Computed values

formula & space group & method & remark & log-log slope of magnetic moment versus volume & bulk modulus −V(∂P/∂V) [GPa] \\
\hline
monoclinic Tb$_{4}$Co$_{2}$C$_{3}$ & P2/m, No. 10 & r2SCAN meta-GGA & 4f moments left out & 1.18 & 94.1 \\